Calculated properties

Ag1 S8 Sc5 (C2/m, #12), neutral missing scandium atom (VSc), Sc-rich limit; r2SCAN; defect formation energy 5.67 eV
As1 Co1 Li1 (P4/nmm, #129); r2SCAN; volume 14.3 Å³ per atom